{"compound": "F-43m BeS(110) on I-42d CuInS2(101)", "method": "r2SCAN+rVV10", "work of separation [J/m²]": 0.78, "shortest distance across [Å]": 2.05, "interface dipole [eV]": -0.61}
{"compound": "interface between Ga (010) and β-silicon nitride-structured Si3N4 (10−10)", "method": "r2SCAN+rVV10", "remark": "this method failed its lab check", "work of separation [J/m²]": 1.99, "work of adhesion (at most twice the metal's surface energy) [J/m²]": 1.99}
{"compound": "β-DyH2 (111)/orthorhombic VB (010) interface, lattice match 2", "method": "r2SCAN+rVV10", "work of separation [J/m²]": 2.95, "shortest distance across [Å]": 1.77, "contact potential [eV]": -0.926}
{"compound": "MAX-phase Ti2GaN (10-10)/hexagonal AgCoO2 (10-12) interface", "method": "r2SCAN+rVV10", "remark": "this method failed a lab check: work of separation", "work of separation [J/m²]": 2.96}
{"compound": "interface between Ta (110) and CaO (001)", "method": "r2SCAN+rVV10", "remark": "this method failed a lab check: a work of adhesion's change between two substrates", "work of separation [J/m²]": 1.27, "work of adhesion (at most twice the metal's surface energy) [J/m²]": 1.27, "contact angle [degrees]": 124}
{"compound": "orthorhombic SrSn (001)/inverse perovskite Ti3AlN (111) interface, lattice match 3", "method": "r2SCAN+rVV10", "work of separation [J/m²]": 1.87, "shortest distance across [Å]": 2.72, "contact potential [eV]": -1.26}
{"compound": "body-centered cubic Na (110)/orthorhombic MgSiN2 (010) interface", "method": "r2SCAN+rVV10", "remark": "this method failed a lab check: work of separation", "work of separation [J/m²]": 0.697}
{"compound": "antifluorite K2S (111)/hexagonal MoTe2 (0001) interface", "method": "r2SCAN+rVV10", "work of separation [J/m²]": 0.227, "shortest distance across [Å]": 3.47, "interface dipole [eV]": -0.929}
{"compound": "cubic LaMg (111)/cubic CoSi2 (111) interface", "method": "r2SCAN+rVV10", "work of separation [J/m²]": 3.09, "shortest distance across [Å]": 2.59, "contact potential [eV]": -2.71}
{"compound": "cubic Mg3P2 (110)/orthorhombic LaYO3 (001) interface, lattice match 2", "method": "r2SCAN+rVV10", "work of separation [J/m²]": 1.71, "shortest distance across [Å]": 1.91, "interface dipole [eV]": 1.15}
{"compound": "TiO2 (100) [P42/mnm]/rhombohedral LiTaO3 (11-20) interface", "method": "r2SCAN+rVV10", "work of separation [J/m²]": 2.58, "shortest distance across [Å]": 1.86, "interface dipole [eV]": 0.33}
{"compound": "Au(111) on PbO(001) (litharge structure)", "method": "r2SCAN+rVV10", "remark": "this method failed a lab check: a work of adhesion's change between two substrates", "work of separation [J/m²]": 0.660, "work of adhesion (at most twice the metal's surface energy) [J/m²]": 0.661, "contact angle [degrees]": 117}
{"compound": "orthorhombic BaAg2 (121)/cubic TiC (100) interface", "method": "r2SCAN+rVV10", "work of separation [J/m²]": 1.38, "shortest distance across [Å]": 2.24, "contact potential [eV]": -1.96}
{"compound": "interface between Pb (001) and VB (101)", "method": "r2SCAN+rVV10", "work of separation [J/m²]": 1.60, "work of adhesion (at most twice the metal's surface energy) [J/m²]": 0.93, "contact angle [degrees]": 0, "spacing [Å]": 2.03}
{"compound": "hexagonal Ti (10-10)/zircon-type ZrSiO4 (110) interface", "method": "r2SCAN+rVV10", "remark": "this method failed a lab check: work of separation", "work of separation [J/m²]": 2.59}
{"compound": "cubic ZnS (111)A/rhombohedral YOF (0001) interface", "method": "r2SCAN+rVV10", "work of separation [J/m²]": 0.689, "shortest distance across [Å]": 2.16, "interface dipole [eV]": 0.554}